Computed values

When Na3Ba2CaP2Bi in Amm2 is calculated with r2SCAN meta-GGA, the hole mass (harmonic mean over directions) is 0.371 m_e. When a (112) slab of tetragonal Ga4Ni3RhY2 in P-4m2 (terminated by NiGa over Y2NiRhGa2) is calculated with r2SCAN meta-GGA, the work function is 4.12 eV.